DFT results

compound	space group	system	observed	theory	remark	result
NaSn5	P-421m	-	-	r²SCAN	-	interband contribution to ε2 at 3 eV 20; interband contribution to ε2 at 5 eV 5.8
In3Te2	P-3m1	-	-	r²SCAN	-	compression modulus 23 GPa
CsHf2Te6	Immm	-	-	r2SCAN+rVV10	-	magnetic moment per atom 0.00 μB per atom
Li2CrCl4	C2/c	-	-	r2SCAN+SOC	-	orbital contribution to the Cr magnetic moment with spins oriented along [0.48 0 1] -0.029 Bohr magnetons
C2Br4S2	P21/c	-	-	HSE06+D3(BJ)	-	volume 24.8 Å³/atom
Cs2AgGaF6	Fm-3m	-	-	HSE06	-	calculated direct band gap 4.88 eV; calculated Eg^SOC 4.82 eV
PdPt3S8	R-3m	-	-	r2SCAN+rVV10	-	in-plane (ab) electron effective mass 0.40 m_0; electron effective mass along c 0.43 m_0
Hf2PtS4Te2	P3m1	constrained to the Hf2ZrS4Te2 lattice	-	HSE06+D3(BJ)	-	calculated VBM–CBM gap 0.00 eV
Li3SbSe2Te2	Cmm2	-	-	r²SCAN	-	softest optical mode frequency at q = 0 (negative if unstable) 43.99 1/cm
CeSc2In9(BO3)12	P312	-	-	r²SCAN	the magnetic order is undecided	site magnetic moment (max.) 0.96 Bohr magnetons; magnetization 0.02 T; energy of the lowest non-ferromagnetic order relative to the ferromagnetic state 0.0 meV per magnetic atom
La2PtAgGe4	Amm2	-	-	r²SCAN	-	electric field gradient Vzz at Ag -3.74 ×10²¹ V/m²; electric field gradient asymmetry η at the silver nucleus 0.33
CuScAs2O7	C2	-	-	r2SCAN+SOC	The undoped crystal's own electrons and holes change the coefficient by 10 μV/K or more up to 10¹⁹ per cm³ at 600 K and up to 10²⁰ at 900 K, and the second set's often at heavier doping and lower temperature too. Those values, of which some even have their sign reversed, hang on the gap, and on giving electrons and holes the same relaxation time. r2SCAN usually makes a gap too narrow. HSE06 gives these bands a gap of 2.11 eV; The holes are so heavy that they may hop rather than move in bands, which the calculation assumes	intrinsic σ/τ at 600 K 0.061 ×10¹⁸ per Ω m s; intrinsic σ/τ at 900 K 0.60 ×10¹⁸ per Ω m s
Sr2Zn2Sn3	Cmcm	-	-	r²SCAN	-	nearest-neighbour Zn–Zn distance 2.65 angstrom; first-neighbor distance r(Zn–Sn) 2.73 angstrom; first-neighbor distance r(Sr–Zn) 3.30 angstrom; first-neighbor distance r(Sr–Sn) 3.40 angstrom
BaCu2SnS4	P3121	-	-	r²SCAN	-	piezoelectric stress coefficient e33 maximized over crystal orientation 0.14 C/m2; longitudinal piezoelectric d constant maximised over direction 2.4 pC/N; maximum shear piezoelectric response d_shear 4.9 pC/N; hydrostatic d coefficient magnitude 0.0 pC/N; piezoelectric voltage constant g33 maximized over crystal orientation 22.8 mV m/N; highest thickness coupling coefficient k_t² 0.2 %
Ag2GaAlO4	I-4	electrons	-	HSE06+SOC	-	maximum S²σ/τ at 300 K 2.4 ×10¹⁰ W/(m K² s); maximum S²σ/τ at 600 K 6.6 ×10¹⁰ W/(m K² s); maximum S²σ/τ at 900 K 12 ×10¹⁰ W/(m K² s)
Ir2Ga	C2/m	-	-	r²SCAN	-	electric field gradient Vzz at Ga -6.48 ×10²¹ V/m²; electric field gradient asymmetry η at the gallium nucleus 0.60; Ga quadrupolar coupling constant CQ (absolute value) 26.8 MHz; max. NQR freq. (Ga) 14.2 MHz
LiBa4CuO4(CO3)2	I-42m	-	-	r²SCAN	-	convex hull distance ΔE_hull 0.0 meV/atom; E_coh per atom 5.50 eV/atom; ρ 5.27 g/cc
Sc2Se3	C2/c	-	-	PBEsol	-	volume 23.2 Å³/atom
SrGa2S2Se2	Cccm	-	-	HSE12	-	softest optical mode frequency at q = 0 (negative if unstable) 52.64 1/cm
Cs2Ce2S5	Cmce	-	-	r2SCAN+rVV10	-	44 component of the elastic stiffness tensor in Voigt notation 32.1 GPa; 55 component of the elastic stiffness tensor in Voigt notation 15.4 GPa; 66 component of the elastic stiffness tensor in Voigt notation 11.9 GPa
WFe6Al5	Cmmm	-	-	r²SCAN	metallic, and in good metals electrons carry most of the heat	K/G 1.22; longitudinal sound velocity 5.88 km s⁻¹; shear wave velocity 3.68 km s⁻¹; mean sound speed 4.06 km s⁻¹; θD 525 K; amorphous limit of the lattice thermal conductivity 1.4 W/(m K)
KCrSnS4	Pm	-	KCrSnS4 (trigonal): density = 3.06 g/cm³ (115 K, calculated from X-ray cell)	r²SCAN	-	ρ 3.25 g/cc; energy relative to competing phases 17 meV/atom; E_coh per atom 3.78 eV/atom
YAgO2	R-3m	-	-	HSE06	-	calculated VBM–CBM gap 3.82 eV
CaMg2Ga2	C2/m	-	-	r²SCAN	-	ρλ along the worst axis 17.4 ×10⁻¹⁶ Ω m²